{"formula": "Ho3ScAs4", "sg": "Pm-3m", "xc": "r2SCAN", "remark": "4f levels left out", "calculated band gap [eV]": 0.00}
{"formula": "In2GaAlO6", "sg": "R3", "xc": "SCAN", "calculated band gap [eV]": 2.53}